Computed values

## Sc11Mg9Ag4 (Cmmm)
r2SCAN results
magnetic moment per formula unit: 0.00 μB

## LiLa2VO6 (R-3)
HSE06 results
magnetic moment per formula unit: 0.00 μB

## Ti5Co7 (P-3m1)
r2SCAN results
remark: doubtful; other calculations of this phase find no net moment
total spin moment: 3.77 μB/formula unit

## Ag6MnTaSe8 (F-43m)
r2SCAN results
net moment per formula unit: 0.00 μB